Calculated properties

At the WC+SOC level, BaCdGeS₄ [No. 11] shows an electron band mass of 0.57 m₀.
According to r²SCAN, Ag2C2O5 [P1] has an electron band mass of 0.62 m₀.
According to r²SCAN+rVV10, C12H13ClN2O [Pmn21] has an electron band mass of 14.00 m₀.
According to GGA-PBEsol, Cd4SSe3 [Amm2] has an electron band mass of 0.06 m₀.
At the r²SCAN+rVV10 level, CsAgPdCl6 [P312] shows an electron band mass of 6.60 m₀.
At the DFT-LDA level, Cs2I2S5O [Cm] shows an electron band mass of 0.36 m₀.
According to HISS, KMg₂Cd₂Bi₃ [No. 166] (remark: doubtful: the gap is so narrow that the bands may be inverted) has an electron band mass of 0.02 m₀.
At the r²SCAN+rVV10 level, struvite-type RbMgAsO₄·6H₂O shows an electron band mass of 0.51 m₀.